Computed values

formula	symmetry	system	functional	remark	result
SrLa2Ag(110) surface	P4mm, no. 99	5.3 Å thick	HSE03	doubtful: it includes the strain energy of another functional's geometry	surface energy 0.54 J/m2
Rb2LiRuBr6	C2/m, no. 12	-	r2SCAN+rVV10	-	absolute value of the nuclear quadrupole coupling constant of lithium 0.016 MHz; highest ν_NQR(Li) 0.008 MHz; electric field gradient Vzz at Ru 17.2 ×10²¹ V/m²; η of the EFG at Ru 0.36; absolute value of the nuclear quadrupole coupling constant of ruthenium 191 MHz; highest ν_NQR(Ru) 55.9 MHz
Cu2CrF6	Pnnm, no. 58	-	r2SCAN+U	-	3d orbital population per Cu atom (occupied states) 9.5; band center ε_3d − EF of occupied Cu states -2.88 eV; 3d orbital population per Cr atom (occupied states) 3.9; band center ε_3d − EF of occupied Cr states -4.13 eV; 2p orbital population per F atom (occupied states) 5.7; band center ε_2p − EF of occupied F states -6.06 eV
Al2MoF9	P-3m1	-	r2SCAN+U and HSE06	-	static dielectric constant ε0 4.5
InSbO3	P21/c	-	r2SCAN+rVV10	-	theoretical minimum direct band gap 1.37 eV
Y3ZrO	P4/mmm, no. 123	gap: HSE06	r2SCAN, with independent particles	-	thickness for OD 3 at 193 nm 71 nm; real part of the film's complex refractive index at 193 nm 1.38; film extinction coefficient at 193 nm 1.56
stannite Cu2ZnGeS4	I-42m	Ge on Zn's site	r2SCAN with HSE06 band edges	further charges may be stable	number of singly occupied orbitals in the +2 charge state 0.00; number of singly occupied orbitals in the +1 charge state 1; number of singly occupied orbitals in the 0 charge state 0.00
Mn2WGe	Pmmm	-	r2SCAN + spin-orbit coupling	-	orbital moment per Mn atom (M ∥ c) 0.062 μ_B
cubic SrTiO3 (110)/SiC (110) (F-43m) stack	-	-	r2SCAN+rVV10 with HSE06 band edges	-	VBO (SrTiO3 relative to SiC) -2.21 eV; CBO (SrTiO3 relative to SiC) -1.10 eV
Tm3Ir(001) surface	Pnma, no. 62	top layer 2 Tm, then Tm	DFT-r2SCAN	-	scalar surface stress ½ Tr f (positive if tensile) 1.8 N/m
Co2Al3	I4/mmm	at 4.5 GPa	DFT-HSE06	-	magnetic moment per atom 0.24 μB per atom
hexagonal CdSe (0001)A/rhombohedral SnSb2Te4 (0001) junction	-	-	r2SCAN+rVV10	-	ideal work of separation (W_sep) 0.355 J/m2; shortest film–substrate distance 3.19 angstrom; interface dipole barrier 0.477 eV